First-principles data

r2SCAN+U predicts that Mg2MnSbO6 [P21/m] has a 2p-projected electron count per O site in the occupied bands of 5.2 and a band center ε_2p − E_VBM of occupied O states of -3.37 eV.
DFT (r2SCAN) gives TiNb2V2B6 [Cmmm] a 3d-projected electron count per Ti site in the occupied bands of 2.9, a Ti 3d-band center vs. EF (occupied states) of -3.16 eV, a 4d-projected electron count per Nb site in the occupied bands of 4.1, a Nb 4d-band center vs. EF (occupied states) of -3.25 eV, a 3d-projected electron count per V site in the occupied bands of 3.8 and a V 3d-band center vs. EF (occupied states) of -2.36 eV.
r2SCAN+rVV10 gives MoSe2 [P-6m2] a 4d-projected electron count per Mo site in the occupied bands of 5.2, a band center ε_4d − E_VBM of occupied Mo states of -2.95 eV, a 4p-projected electron count per Se site in the occupied bands of 4.2 and a band center ε_4p − E_VBM of occupied Se states of -3.46 eV.
DFT (r2SCAN) predicts that Sr3Pd2P4 [C2/m] has a 4d-projected electron count per Pd site in the occupied bands of 9.4, a Pd 4d-band center vs. EF (occupied states) of -3.23 eV, a 3p-projected electron count per P site in the occupied bands of 4.0 and a P 3p-band center vs. EF (occupied states) of -3.40 eV.